Calculated properties

La7Os4C9 (C2/m)
functional: DFT (r2SCAN)
electron occupation of the 2p subshell per carbon atom: 3.1
barycentre of the filled part of the C 2p band referenced to the Fermi energy: -4.29 eV